DFT results

ZrSrSb (P4/nmm, #129) by r2SCAN+rVV10 => hydrostatic bulk modulus 54.8 GPa
La8GeP5 (I-4, #82) by r2SCAN+rVV10 => hydrostatic bulk modulus 68.2 GPa